the study of a defect (r2SCAN+rVV10, against HSE06's band edges) run on Cd5 Se4 Te1 in P3m1, B at an interstitial site (B_i) finished: defect's formation energy in mid-gap, under the growth that favours it = 4.07 eV, interstitial's formation energy in mid-gap, from its element = 4.07 eV
DFT-r2SCAN run on Fe1 Nb1 Ti3 in C2/m, at 6 GPa finished: longest distance from Fe to its first shell of neighbours = 2.580 Å, change in volume = -3.695 %
r2SCAN+SOC run on C28H20N2 in P-1 finished: valence spin splitting = 0.00 meV, valence spin splitting coefficient α = 0.00 eV Å, conduction spin splitting = 0.00 meV, conduction spin splitting coefficient α = 0.00 eV Å
r2SCAN+rVV10 run on Bi1 Cs1 K1 Rb1 in F-43m finished: energy of formation = -0.54 eV/atom